Computed values

Q: What does r2SCAN+rVV10, harmonic give for Mg2P2O6·10H2O [Cm]?
A: The ratio of the lowest phonon gap's upper edge to its lower (1 if there is no gap) by r2SCAN is 1.03, the zero-point energy by r2SCAN is 196.3 meV per atom and the vibrational entropy at 298 K by r2SCAN is 484 J/(mol K).

Task: estimate the r2SCAN, harmonic result for F1 Li3 Te1 [Pm-3m].
Answer: ratio of the lowest phonon gap's upper edge to its lower (1 if there is no gap) by r2SCAN 1.28, zero-point energy by r2SCAN 39.9 meV per atom, vibrational entropy at 298 K by r2SCAN 141.5 J/(mol K) and frequency of the octahedra's tilt by r2SCAN (negative if imaginary) 170 cm⁻¹